{"compound": "Tm2S3", "space_group": "R-3c", "method": "r²SCAN", "formation energy [eV per atom]": -2.39}
{"compound": "As4CdGa4S", "space_group": "R3m", "system": "arsenic vacancy, site 3a at 0 0 0.05", "method": "r2SCAN with HSE06 band edges", "remark": "further charges may be stable", "zero phonon line (hole capture at charge 0) [eV]": 0.72, "relaxation energy (hole capture at charge 0) [eV]": 0.63}
{"compound": "CuC5O2N2H3Br", "space_group": "Pmc21", "method": "r2SCAN+rVV10", "remark": "has imaginary modes; without LO-TO splitting", "highest zone-center phonon frequency [cm⁻¹]": 3372}
{"compound": "GaNO2Zn2", "space_group": "Cmc21", "system": "partner: Ag(111), face: (0 1 0)", "method": "r²SCAN", "work of adhesion to Ag(111) by r2SCAN [J/m²]": 0.96}